Calculated properties

compound & symmetry & theory & remark & result \\
\hline
BiLa$_6$Se$_{12}$ & R$\bar{3}$ & MACE-MPA-0 (machine-learned potential) & - & volume of the conventional unit cell (hexagonal axes, Z = 3) 1781 Å³ \\
Pt$_3$Rb$_2$Te$_4$ & R$\bar{3}$m & r²SCAN & - & volume of the conventional unit cell (hexagonal axes) 948.0 Å³; number of formula units Z 3 \\
GeY & Cmcm & r²SCAN & - & volume of the conventional unit cell (16 atoms) 393.0 Å³ \\
Mn8Co & I4/mmm & MEAM (force field) & not the ground state & volume of the conventional unit cell 220.4 Å³; number of formula units Z 2 \\
C$_3$I$_6$ & P$\bar{1}$ & rVV10 & - & volume of the conventional unit cell 551.6 Å³; number of formula units Z 2 \\
AlPtY & P$\bar{6}$2m & r²SCAN & - & volume of the conventional unit cell 176.7 Å³; number of formula units Z 3 \\
K3AuBr2 & Immm & HSE & - & volume of the conventional unit cell (12 atoms) 457.2 Å³; volume per atom 38.10 Å³ \\
GaMnSi & P4/nmm & r²SCAN & - & volume of the conventional unit cell 72.41 Å³; number of atoms in the cell 6; volume per atom 12.07 Å³ \\
CdTe$_3$Zn$_2$ & Imm2 & r2SCAN+rVV10 & - & volume of the conventional unit cell (12 atoms) 361.3 Å³; volume per atom 30.11 Å³ \\
SeTa$_2$ & P4/nmm & rVV10 & - & volume of the conventional unit cell 118.5 Å³; number of atoms in the cell 6 \\
CN$_2$Re$_6$Ru & P$\bar{6}$m2 & r²SCAN & - & volume of the conventional unit cell (Z = 1) 116.8 Å³ \\
Bi2MoO6 & Pca21 & r²SCAN & - & volume of the conventional unit cell 501.5 Å³; number of formula units Z 4; volume per atom 13.93 Å³ \\
GeTe$_4$Y & P4/nmm & r2SCAN+D4 & - & volume of the conventional unit cell (12 atoms) 353.9 Å³ \\
ScNiPd3In & R3m & PET-OMat-S (machine-learned potential) & - & volume of the conventional unit cell (hexagonal axes) 298.4 Å³; number of atoms in the cell 18 \\
MoO$_6$W & R3m & r²SCAN & - & volume of the conventional unit cell (hexagonal axes) 339.0 Å³; number of atoms in the cell 24 \\
Ge$_2$W & P6$_2$22 & SevenNet-0 (machine-learned potential) & - & volume of the conventional unit cell (Z = 3) 138.4 Å³ \\